formula  symmetry  theory  result
ZnInBi  F-43m  r2SCAN+rVV10  energy above hull 110 meV/atom; cohesive energy 2.21 eV/atom; states at Fermi level 0.11 per eV per atom; unenhanced Sommerfeld coefficient 0.81 mJ/(mol K²); density 8.23 g/cm³; formation energy with spin-orbit coupling 0.099 eV/atom
Ca5CuIn4  P4/mmm  r2SCAN meta-GGA  energy above hull 54 meV/atom; cohesive energy 2.84 eV/atom; states at Fermi level 0.48 per eV per atom; unenhanced Sommerfeld coefficient 11.3 mJ/(mol K²); density 4.43 g/cm³
CaPt3Al2  P6/mmm  r2SCAN meta-GGA  energy above hull 9 meV/atom; cohesive energy 5.50 eV/atom; states at Fermi level 0.21 per eV per atom; unenhanced Sommerfeld coefficient 2.94 mJ/(mol K²); density 10.67 g/cm³; formation energy with spin-orbit coupling -1.091 eV/atom
Li2YSc3S6  C2/m  r2SCAN meta-GGA  energy above hull 6 meV/atom; cohesive energy 5.19 eV/atom; states at Fermi level 0.38 per eV per atom; unenhanced Sommerfeld coefficient 10.7 mJ/(mol K²); density 3.23 g/cm³